First-principles data

With r²SCAN+rVV10, we obtain for YSe2 (P4/nmm, no. 129) a volume of the conventional unit cell (Z = 2) of 136.0 Å³.